| formula | space group | case | theory | remark | ΔE_sub [eV] |
|---|---|---|---|---|---|
| perovskite KMgF3 | #221 | antimony incorporated on the magnesium sublattice (Sb_Mg), 1 out of 7 | revPBE | doubtful: it includes the strain energy of another functional's geometry | 7.27 |
| stannite-type Cu2HgSiTe4 | - | aluminum incorporated on the silicon sublattice (Al_Si), 1 out of 4 | DFT (LDA) | doubtful: it includes the strain energy of another functional's geometry | -0.91 |
| HgZnSSe | #25 | chlorine incorporated on the selenium sublattice (Cl_Se), 1 out of 8 | PET-OMat-S+D3(BJ) (machine-learned potential) | - | -0.59 |
| TaNb2N3 | Cm | Hf substituting for Nb (site 1 of 4), 1 in 12 | DFT-PBEsol | doubtful: it includes the strain energy of another functional's geometry | -0.41 |
| CaIn2O4 | I41/amd | Sc substituting for Ca, 1 in 4 | DFT-PBE | doubtful: it includes the strain energy of another functional's geometry | -0.50 |
| Nb2C | #164 | phosphorus incorporated on the carbon sublattice (P_C), 1 out of 9 | DFT-PBEsol | doubtful: it includes the strain energy of another functional's geometry | 0.91 |
| ordered Sn1.5Ge1.5N4 | #6 | gallium incorporated on the tin sublattice (Ga_Sn) (site 2 of 3), 1 out of 6 | PET-OMAD-S (machine-learned potential) | - | -0.56 |
| SnSSe | #156 | chlorine incorporated on the sulfur sublattice (Cl_S) (site 2 of 3), 1 out of 12 | DFT (LDA) | doubtful: it includes the strain energy of another functional's geometry | -0.59 |
| TiMo7N8 | #156 | phosphorus incorporated on the nitrogen sublattice (P_N) (site 2 of 4), 1 out of 16 | DFT-r2SCAN | - | 2.01 |
| CdI2-type NiTe2 | - | manganese incorporated on the nickel sublattice (Mn_Ni), 1 out of 9 | MACE-MPA-0 (machine-learned potential) | - | 0.24 |
| Si7C | #215 | nitrogen incorporated on the silicon sublattice (N_Si) (next to 1 C), 1 out of 28 | DFT-r2SCAN | doubtful | -1.27 |
| alpha-Pb3V2O8 | #5 | bismuth incorporated on the lead sublattice (Bi_Pb) (8-fold site), 1 out of 6 | DFT-r2SCAN | doubtful: it includes the strain energy of another functional's geometry | 1.86 |